## UNaKSiO$_{6}$ (P4$_{2}$/m)
r²SCAN results
unit cell volume (Z = 2): 288.2 Å³

## SrCaPBr (R3m)
HSE results
unit cell volume (hexagonal axes, Z = 3): 357.1 Å³

## AuScO$_{3}$ (Cmmm)
DFT-LDA results
unit cell volume (20 atoms): 248.4 Å³

## Mg$_{7}$CdS$_{6}$Se$_{2}$ (P3m1)
HSE results
unit cell volume: 381.9 Å³
number of formula units Z: 1